Computed values

Rb2ThRe2N6 (rubidium thorium rhenium nitride) [C2/m, No. 12] was studied in r²SCAN shifted to the HSE06 gap, where its n(0) equals 2.33, its high-frequency dielectric constant equals 5.42, its RI at 589 nm equals 2.49, its optical birefringence (λ → ∞) equals 0.386, its Δn(589 nm) equals 0.475 and its direct-transition absorption onset at α = 1 × 10⁴ cm⁻¹ equals 2.90 eV.
Ba2Au15Sn2 [R-3m] was studied in r2SCAN, where its number of electrons in occupied 5p states per Sn atom equals 2.8 and its band center ε_5p − EF of occupied Sn states equals -3.42 eV.
amorphous Si0.51C0.21N0.15H0.13 (2.253 g/cm3) was studied in r2SCAN (remark: a learned potential made the glass), where its static relative permittivity equals 10.770.
CaLa2Pd4Al3 [P-4m2] was studied in r2SCAN, where its reflectance at a wavelength of 450 nm equals 38 %, its reflectance at a wavelength of 550 nm equals 56 %, its reflectance at a wavelength of 633 nm equals 56 % and its reflectance at a wavelength of 650 nm equals 56 %.
Within r²SCAN+rVV10, a PrH2(111) [Fm-3m]/Bi2O2S(021) [Pnnm] stack (remark: this method failed a lab check: work of separation) is found to have a W_sep of 1.28 J/m².
La2TiVN5 [Cmc21] was studied in r²SCAN + SOC, where its energy separation of the spin-split valence bands equals 0.00 meV, its linear-in-k valence-band spin-splitting parameter equals 0.08 eV Å and its spin-orbit-induced spin splitting in the conduction band equals 0.00 meV.
Within r2SCAN, Mg2MoN3 (magnesium molybdenum nitride) [C2/m, No. 12] is found to have a magnetic moment per atom of 0.00 μB/atom.
Within r²SCAN+rVV10, In3Te [Imma] (remark: metallic, and in good metals electrons carry most of the heat) is found to have a B/G ratio of 4.20, a vl of 2.65 km s⁻¹, a shear wave velocity of 1.13 km s⁻¹, an average elastic wave velocity vm of 1.27 km s⁻¹, a Debye temperature θD of 124 K and a minimum lattice thermal conductivity κ_min of 0.29 W/(m·K).
intermetallic TiBi4 [P4/mcc, No. 124] was studied in r²SCAN+rVV10, where its shortest Ti–Ti bond length equals 2.84 Å and its nearest-neighbour Ti–Bi distance equals 2.97 Å.
Sr2Ga3Ge (strontium gallium germanide) [Pmm2, No. 25] was studied in PBEsol, where its formation enthalpy equals -0.57 eV atom⁻¹.
Within r²SCAN+D3(BJ), Hf2TaS5Te [P3m1, No. 156] (+1.6% biaxial strain in the (0001) plane, other dimensions held) (remark: doubtful) is found to have a strain energy of 5.606 meV atom⁻¹.
Within r²SCAN + SOC, Sr3SnTe4 (strontium tin telluride) [P4/mmm, No. 123] (remark: The undoped crystal's own electrons and holes change the coefficient by 10 μV/K or more up to 10¹⁸ per cm³ at 900 K, and the second set's often at heavier doping and lower temperature too. Those values hang on the gap, and on giving electrons and holes the same relaxation time. r2SCAN usually makes a gap too narrow. HSE06 gives these bands a gap of 1.06 eV) is found to have a thermoelectric power of the undoped crystal at 600 K of 34 uV/K and a thermoelectric power of the undoped crystal at 900 K of -14 uV/K.
La2Au3Si3 (lanthanum gold silicide) [Pmmn, No. 59] was studied in r2SCAN, where its g(EF) equals 0.39 per eV per atom.
Cs2Cu3FeF12 (cesium copper iron fluoride) [P1, No. 1] was studied in r²SCAN+U, where its energy above the convex hull equals 0.0 meV atom⁻¹ and its mass per unit volume equals 4.48 g/cm3.
ZrIrPdCu [Pmmm] was studied in r2SCAN, where its single-crystal elastic constant C11 equals 297 GPa, its single-crystal elastic constant C12 equals 190 GPa, its single-crystal elastic constant C13 equals 136 GPa, its single-crystal elastic constant C22 equals 292 GPa, its single-crystal elastic constant C23 equals 145 GPa and its single-crystal elastic constant C33 equals 276 GPa.
Within r2SCAN, Ta3NbMn8 [P3m1] is found to have a density of states at the Fermi level with spin-orbit coupling of 0.75 per eV per atom and a SOC-corrected cohesive energy of 4.65 eV atom⁻¹.
Within r2SCAN, the (10-14) surface of NdPaC2 (neodymium protactinium carbide) [R-3m, No. 166] is found to have a work function Φ of 2.86 eV.
Within r2SCAN, La2AlSi2 (lanthanum aluminum silicide) [P4/mbm, No. 127] is found to have an average Bader volume of La of 23.1 Å^3, an average Bader volume of Al of 20.8 Å^3 and an average Bader volume of Si of 25.8 Å^3.
intermetallic Fe7Ga [I4/mmm, No. 139] was studied in HSE06 (remark: doubtful), where its average volume per atom equals 12.6 A^3/atom.
Within PBEsol, Ag2CuAsTe4 [I-4, No. 82] is found to have a formation enthalpy of 0.04 eV atom⁻¹.
Within r²SCAN+rVV10 with HSE06 band edges, MoTeSe on PtTe2 (remark: this method failed a lab check: barrier for holes) is found to have a VBO (PtTe2 relative to MoTeSe) of 1.12 eV.
Within r2SCAN, Y5PtIn4 [P4/mmm] is found to have a total ms (with SOC) of 0.12 μB per formula unit.
Within r2SCAN, intermetallic ZrCuZn [P-62m, No. 189] is found to have a g(EF) of 0.70 per eV per atom.
Within r2SCAN, intermetallic MgTiIrAl [F-43m, No. 216] is found to have a nearest-neighbour Mg–Al distance of 2.69 Å, a nearest-neighbour Mg–Ti distance of 2.69 Å and a nearest-neighbour Ti–Ir distance of 2.69 Å.